DFT results

formula, symmetry, functional, result
Sc₂Fe₅SiB₂, "Pbam, #55", r2SCAN, average Bader volume of Sc 9.6 Å^3; average Bader volume of Fe 12.2 Å^3; average Bader volume of Si 14.3 Å^3; average Bader volume of B 9.6 Å^3
CaTaVIr₂, "I4̄m2, #119", r2SCAN, average Bader volume of Ca 13.4 Å^3; average Bader volume of Ta 15.7 Å^3; average Bader volume of V 11.6 Å^3; average Bader volume of Ir 28.2 Å^3